DFT results

Task: estimate the HSE06 hybrid DFT result for CaAuAs (space group P-6m2).
Answer: lowest optical phonon at the zone centre (negative if imaginary) 42.43 cm⁻¹

Q: What does SOGGA give for Sc6As5Se (space group C2/m, monoclinic)?
A: The calculated band gap is 0.00 eV.

Task: estimate the r2SCAN meta-GGA result for C15 CePt2.
Answer: wavelength (dip in reflectance) 520 nm and reflectance (dip in reflectance) 53 %

Q: What does r2SCAN meta-GGA give for U4Os7Si6 (space group Im-3m)?
A: The density is 14.68 g/cm³, the energy above competing phases is 13 meV/atom, the cohesive energy is 6.89 eV/atom and the states at Fermi level is 0.64 per eV per atom.

Q: What does rev-vdW-DF2 give for the magnesium cadmium tin oxide MgCdSn4O6 (space group Pm, monoclinic) (-1% (001) biaxial strain)?
A: The volume is 17.9 Å³ per atom.

Q: What does r2SCAN meta-GGA give for PdGeTeO6 (space group P-31c, trigonal)?
A: The electron mass (in the ab plane) is 2.8 m_e and the electron mass (along c) is 3.0 m_e.

Task: estimate the HSE06 hybrid DFT result for the lead indium sulfide Pb3In2S6 (space group C2/m, monoclinic).
Answer: calculated least direct gap 1.44 eV

Q: What does r²SCAN+rVV10 give for the titanium niobium nitride TiNbN2 (space group I41/amd, tetragonal)?
A: The calculated band gap is 0.00 eV.

Q: What does r²SCAN+rVV10 with HSE06 band edges give for a Li substitutional on Hg in magnesium mercury cadmium telluride MgHg2CdTe4 (space group I-42m, tetragonal) (optimal growth conditions for forming the defect)?
A: The formation energy with Fermi level at valence band top (charge +1) is 0.92 eV, the formation energy with Fermi level at valence band top (charge 0) is 0.84 eV and the formation energy with Fermi level at valence band top (charge -1) is 0.87 eV.

Q: What does HSE06 hybrid DFT give for Sc4S4TeSe (space group C2/m, monoclinic)?
A: The calculated smallest direct gap is 2.217 eV.

Task: estimate the r2SCAN meta-GGA result for the titanium niobium germanide TiNb2Ge (space group Cmcm, orthorhombic).
Answer: plasma frequency 3.68 eV, rms Fermi velocity 3.80 ×10⁵ m/s, resistivity times mean free path 15.0 ×10⁻¹⁶ Ω m², lowest plasma frequency 2.61 eV, highest plasma frequency 4.30 eV and resistivity times mean free path along best axis 11.5 ×10⁻¹⁶ Ω m²

Task: estimate the r²SCAN+rVV10 result for the lithium silver lanthanum bromide Li2AgLaBr6 (space group R3, rhombohedral).
Answer: energy above hull 60 meV/atom, cohesive energy 3.59 eV/atom and density 4.50 g/cm³

Q: What does HSE06 hybrid DFT give for a complex of a La substitutional on Zr and a Ta substitutional on Hf in ordered Hf0.5Zr0.5O2 (space group Pc, monoclinic) (ordered mixed crystal) (remark: some electrons of La_Zr–Ta_Hf(-4) may be the host's own; some electrons of Ta_Hf(-3) may be the host's own)?
A: The binding energy (positive if they attract) (La_Zr(-1) + Ta_Hf(-3) → La_Zr–Ta_Hf(-4)) is 0.11 eV.

Task: estimate the r²SCAN+U result for the sodium uranium bromide NaUBr5 (space group C2/c, monoclinic).
Answer: field gradient Vzz (Na) -0.62 ×10²¹ V/m², field gradient's asymmetry (Na) 0.98, quadrupole coupling size (Na) 1.56 MHz and highest NQR line (Na) 0.894 MHz

Q: What does r2SCAN meta-GGA give for RhAs2 (space group P21/c)?
A: The highest polar longitudinal frequency is 298 cm-1.

Task: estimate the WC result for the niobium tantalum tungsten silicide NbTaW2Si2 (space group Fmm2, orthorhombic) (keeping the HfTaW2Si2 lattice).
Answer: density of states within about 0.2 eV of the Fermi level 0.789 states/eV per atom